Computed values

zinc-blende HgTe was studied in PET-MAD-S 1.6 (machine-learned potential), where its conventional cell volume equals 284.8 Å³ and its number of atoms in the cell equals 8.

EuH2 in Pnma, #62 was studied in MACE-MPA-0 (machine-learned potential), where its volume of the unit cell equals 161.6 Å³ and its number of formula units Z equals 4.

rutile NbO2 in P42/mnm was studied in PBE, where its cell volume equals 71.39 Å³ and its number of formula units Z equals 2.

Within LDA, PbCsI3 in Pm-3m, #221 is found to have a conventional cell volume of 230.3 Å³ and a number of formula units Z of 1.

Within r2SCAN, inverse Heusler Mn2CoSi in F-43m is found to have a unit-cell volume of 179.2 Å³ and a number of formula units Z of 4.

Within PBE, CuAu-ordered AlGaN2 is found to have a unit cell volume of 44.86 Å³ and a number of formula units Z of 1.

AlZn3Tb4 in Im-3m, #229 was studied in r2SCAN, where its unit cell volume (Z = 2) equals 367.0 Å³ and its volume per atom equals 22.94 Å³.

MoNbGe2Si2 in F222, #22 was studied in r2SCAN, where its conventional cell volume equals 358.2 Å³ and its number of formula units Z equals 4.

Within SevenNet-0 (machine-learned potential), CuFe2Hf3 in P4/mmm, #123 is found to have a volume of the unit cell (Z = 1) of 96.68 Å³.

PbAuCsTe2 in Cmme, #67 was studied in vdW-DF3-opt2, where its unit cell volume (Z = 4) equals 773.5 Å³.

Within r2SCAN, MoNb in Imma, #74 is found to have a volume of the conventional unit cell of 133.8 Å³ and a number of formula units Z of 4.

HgScGaI6 in P312 was studied in r²SCAN+rVV10, where its unit cell volume equals 340.3 Å³ and its number of atoms in the cell equals 9.

ReO3-type WO3 was studied in revPBE, where its unit cell volume (Z = 1) equals 56.57 Å³.

Within r²SCAN+U, BeNiF5 in P1 is found to have a cell volume (Z = 2) of 142.5 Å³.

Within PBE, K2Ge2CS in P3m1, #156 is found to have a cell volume (6 atoms) of 129.1 Å³.

Within PBEsol, Sc2CuPd in Fm-3m, #225 is found to have a unit cell volume (Z = 4) of 273.1 Å³.

Within r²SCAN+rVV10, wurtzite-stannite SnHgAg2S4 is found to have a unit cell volume (16 atoms) of 388.8 Å³.

GeCr2SiTe6 in R3 was studied in rVV10, where its unit cell volume (hexagonal axes, 30 atoms) equals 861.5 Å³.

Within PBE, VLiCs2O4 in Cmc21, #36 is found to have a cell volume V (32 atoms) of 633.6 Å³.

Within rigid-ion Morse (force field), TiZrGe2O8 in Immm, #71 is found to have a unit cell volume (24 atoms) of 252.9 Å³.

Within r²SCAN+U, TiCrLiO4 in Imma, #74 is found to have a unit cell volume (28 atoms) of 288.1 Å³.

Within r2SCAN, Mn2NiCuBa2N3 in Immm, #71 is found to have a unit cell volume of 299.0 Å³ and a number of formula units Z of 2.

Al2TiHf in P4/mmm, #123 was studied in r²SCAN+SOC, where its cell volume (4 atoms) equals 69.35 Å³ and its volume per atom equals 17.34 Å³.

PdCrMo2N in P4/mmm, #123 was studied in r2SCAN (remark: doubtful), where its unit-cell volume equals 66.17 Å³ and its number of formula units Z equals 1.

Within PBEsol, NiCo2Si6 in Fmmm, #69 is found to have a volume of the unit cell (36 atoms) of 453.5 Å³ and a volume per atom of 12.60 Å³.

GaBNAs in P3m1, #156 was studied in LDA, where its cell volume equals 54.36 Å³ and its number of formula units Z equals 1.

Nb3MgLiO6 in P6322, #182 was studied in r2SCAN, where its volume of the unit cell (Z = 2) equals 231.7 Å³.

Within PET-OMat-S (machine-learned potential), Fe3OsB4 in Pm, #6 is found to have a cell volume (Z = 1) of 69.00 Å³ and a volume per atom of 8.625 Å³.

Cr3Cd2O8 in P-1, #2 was studied in PBE+U, where its unit cell volume equals 156.4 Å³, its number of atoms in the cell equals 13 and its volume per atom equals 12.03 Å³.

Within GFN1-xTB (tight binding), AlInP2 in P-4m2, #115 is found to have a cell volume V (8 atoms) of 190.7 Å³.

MoVO5 in P4/n, #85 was studied in r2SCAN, where its cell volume V (14 atoms) equals 185.4 Å³.

2H-AlAuO2 in P63/mmc, #194 was studied in PBEsol+D3, where its conventional cell volume (Z = 2) equals 87.94 Å³ and its volume per atom equals 10.99 Å³.